Computed values

When Ca2IrLa2 (P4/mmm) is calculated with PET-OMat-S (machine-learned potential), the unit cell volume is 186.7 Å³ and the number of formula units Z is 1. We ran r2SCAN on Ta5Rh (Cmmm) and found that its volume of the unit cell (12 atoms) is 206.1 Å³.